First-principles data

formula; symmetry; system; functional; result
A15 Cr3Rh; Pm-3n; Y substituting for Rh, 12.5% Y; HSE; density of electronic states g(E) within roughly 0.4 eV on either side of the Fermi level 0.859 states/eV per atom
epsilon-Cu₃Sn; Pmmn, orthorhombic; -; DFT-LDA; density of electronic states g(E) within roughly 0.4 eV on either side of the Fermi level 0.263 states/eV per atom
Sr₃Sc₂TiO₉; P-3m1, trigonal; -; GGA-PBEsol; density of electronic states g(E) within roughly 0.4 eV on either side of the Fermi level 0.669 states/eV per atom
LuScNi₂Al₄; C2/m, monoclinic; 2 + 2 superlattice; GGA-PBEsol; density of electronic states g(E) within roughly 0.4 eV on either side of the Fermi level 0.444 states/eV per atom
ZrTaMo₂S₈; P-6m2, hexagonal; neutral V_Mo defect, 36-atom cell; HSE; density of electronic states g(E) within roughly 0.4 eV on either side of the Fermi level 0.188 states/eV per atom
RuSb; Pnma; -; r²SCAN; density of electronic states g(E) within roughly 0.4 eV on either side of the Fermi level 0.819 states/eV per atom
Rb₂InCuCl₆; Fm-3m, cubic; -; DFT-LDA; density of electronic states g(E) within roughly 0.4 eV on either side of the Fermi level 0.242 states/eV per atom
Co₂Ga₂Sn; P-3m1, trigonal; neutral V_Ga defect, 30-atom cell; OFR2; "density of electronic states g(E) within roughly 0.4 eV on either side of the Fermi level 0.802 states/eV per atom; spin polarization near the Fermi level -15.71 %"
BaIrPtGa₂; P4/nmm, tetragonal; neutral V_Ga defect (5-fold site), 30-atom cell; DFT-LDA; density of electronic states g(E) within roughly 0.4 eV on either side of the Fermi level 0.528 states/eV per atom
Sc₂Rh₅CuB₂; P4/mbm, tetragonal; Li_Cu defect, 1 in 4; HSE12s; density of electronic states g(E) within roughly 0.4 eV on either side of the Fermi level 0.332 states/eV per atom
CaYNi₂As₂; P6₃/mmc, hexagonal; -; r²SCAN+rVV10; density of electronic states g(E) within roughly 0.4 eV on either side of the Fermi level 0.501 states/eV per atom
Sn₆Ge₃Si; Cm, monoclinic; neutral V_Sn defect (site 3 of 6), 30-atom cell; HSE; density of electronic states g(E) within roughly 0.4 eV on either side of the Fermi level 0.214 states/eV per atom
Mg₂CuAgSb₂; P-4m2, tetragonal; -; WC; "density of electronic states g(E) within roughly 0.4 eV on either side of the Fermi level 0.139 states/eV per atom; energy of mixing ΔE_mix (reference states: MgAgSb and MgCuSb, both in space group F-43m) 4.931 meV per atom"
Ti₂MoCo₆Ni₃; R3m, rhombohedral; -; r²SCAN; "density of electronic states g(E) within roughly 0.4 eV on either side of the Fermi level 0.853 states/eV per atom; shear modulus (VRH average) 123.6 GPa; Hill Young's modulus EH 317.5 GPa; elastic modulus C11 420.2 GPa; elastic modulus C12 167.3 GPa; elastic modulus C13 142.0 GPa"
TiAu4; I4/m; -; DFT-LDA; density of electronic states g(E) within roughly 0.4 eV on either side of the Fermi level 0.757 states/eV per atom
FeB-type TiSi; Pnma; -; DFT-LDA; density of electronic states g(E) within roughly 0.4 eV on either side of the Fermi level 0.422 states/eV per atom